Formula; Symmetry; Method; Result
V3W; Fm-3m; PET-OMat-S (machine-learned potential); "unit cell volume 225.5 Å³; number of formula units Z 4; volume per atom 14.09 Å³"
Cu2InBSe4; I-4; HSE; unit cell volume (Z = 2) 332.9 Å³
PtMo3Te8; Pmm2; rVV10; "unit cell volume 322.7 Å³; number of atoms in the cell 12"
Zr5N6; C2/m; r²SCAN; "unit cell volume 283.6 Å³; number of formula units Z 2; volume per atom 12.89 Å³"
ScAg2Zn3; P6/mmm; TM; "unit cell volume 99.75 Å³; number of atoms in the cell 6; volume per atom 16.62 Å³"
vanadium(IV) oxide(M); -; r²SCAN; unit cell volume (12 atoms) 116.9 Å³
Pd2NiSn4; C2/m; MACE-MPA-0 (machine-learned potential); unit cell volume (14 atoms) 291.5 Å³
γ′-Ni3Ga; -; GGA-PBEsol; "unit cell volume 43.95 Å³; number of formula units Z 1; volume per atom 10.99 Å³"
HgZnBiI; P3m1; r2SCAN+D3(BJ); unit cell volume (4 atoms) 141.3 Å³
Mg4Pt3AuAlGa; P1; HISS; unit cell volume (10 atoms) 177.1 Å³
MgAuB4; P6/mmm; r²SCAN; unit cell volume (6 atoms) 59.70 Å³
Ba2Pd4Ge3Bi; P-4m2; r²SCAN; "unit cell volume (10 atoms) 223.8 Å³; volume per atom 22.38 Å³"
U2N3; P-3m1; PET-OMat-S (machine-learned potential); unit cell volume (Z = 1) 67.94 Å³
Pb4C3Ge; Amm2; GGA-PBEsol; "unit cell volume 342.5 Å³; number of atoms in the cell 16"
Al35SbAs36; P-3m1; r²SCAN; "unit cell volume 1316 Å³; number of formula units Z 1; volume per atom 18.28 Å³"
CaBePF; R-3m; r²SCAN; unit cell volume (hexagonal axes, 24 atoms) 362.2 Å³
Y3PS2; P-3m1; MS2; unit cell volume (6 atoms) 129.2 Å³
In2AlGa5Sb2As6; Fmm2; HSE; "unit cell volume 1648 Å³; number of formula units Z 4"
Y4InSe3; I4/mmm; HSEsol; unit cell volume (16 atoms) 394.3 Å³
Ba2IrPtGa2; P2_1; r2SCAN+rVV10; "unit cell volume 314.5 Å³; number of formula units Z 2"
ZrTa2N; P4/nmm; r²SCAN; "unit cell volume 123.2 Å³; number of formula units Z 2"
Ti2PdPtZn2In2; P-4m2; LDA; "unit cell volume 124.8 Å³; number of formula units Z 1"
MgHfSb; Fmmm; HSE; "unit cell volume 552.2 Å³; number of atoms in the cell 24"
ScMn9Si6; Amm2; r²SCAN; "unit cell volume 418.2 Å³; number of atoms in the cell 32"